DFT results

r2SCAN run on Ba2NiZn2 (R-3m, rhombohedral) finished: field gradient's asymmetry (Zn) = 0.00
r2SCAN run on CrZrSe3 (R-3, rhombohedral) finished: field gradient's asymmetry (Se) = 0.10
r2SCAN run on SrCaZn2Sn2 (P-3m1, trigonal) finished: field gradient's asymmetry (Zn) = 0.00, quadrupole coupling size (Zn) = 28.9 MHz, highest NQR line (Zn) = 8.66 MHz, field gradient Vzz (Sn) = -4.30 ×10²¹ V/m², field gradient's asymmetry (Sn) = 0.00
r2SCAN run on CaFe2AsN (Cmcm) finished: field gradient's asymmetry (As) = 0.98, quadrupole coupling size (As) = 18.9 MHz, highest NQR line (As) = 10.9 MHz, field gradient Vzz (N) = -1.55 ×10²¹ V/m²
r2SCAN run on Ba2RhPtGe (P4/nmm, tetragonal) finished: field gradient's asymmetry (Rh) = 0.00, field gradient Vzz (Ge) = -1.26 ×10²¹ V/m², field gradient's asymmetry (Ge) = 0.00, quadrupole coupling size (Ge) = 5.97 MHz, highest NQR line (Ge) = 0.994 MHz
r2SCAN run on Mn2NiPt9 (P4/mmm, tetragonal) finished: field gradient's asymmetry (Mn) = 0.00
r2SCAN run on HfPt6Cu (P4/mmm, tetragonal) finished: field gradient's asymmetry (Hf) = 0.00, field gradient Vzz (Cu) = 1.31 ×10²¹ V/m², field gradient's asymmetry (Cu) = 0.00
r2SCAN run on Sc4Au3Ge (R-3m, rhombohedral) finished: field gradient's asymmetry (Ge) = 0.00
r2SCAN run on HfPdAu (I4mm, tetragonal) finished: field gradient's asymmetry (Hf) = 0.00, field gradient Vzz (Pd) = -5.97 ×10²¹ V/m², field gradient's asymmetry (Pd) = 0.00